Ca6IrAg5 in Cmmm was studied in r2SCAN, where its energy above hull (E_hull) equals 47 meV/atom, its E_coh per atom equals 3.12 eV/atom, its density of states at the Fermi level equals 0.60 per eV per atom, its band-structure Sommerfeld coefficient γ_band equals 17.0 mJ/(mol K²), its ρ equals 5.63 g/cm^3 and its SOC-corrected formation energy equals -0.278 eV/atom. Within r2SCAN, Y8Sc in I4/mmm is found to have an energy above hull (E_hull) of 76 meV/atom, an E_coh per atom of 4.03 eV/atom, a density of states at the Fermi level of 1.06 per eV per atom, a band-structure Sommerfeld coefficient γ_band of 22.41 mJ/(mol K²) and a ρ of 4.26 g/cm^3.